Crystal & Symmetry & Theory & Computed electronic band gap [eV] \\
\hline
NbSeSCl2 & P-1 & r²SCAN+rVV10 & 1.53 \\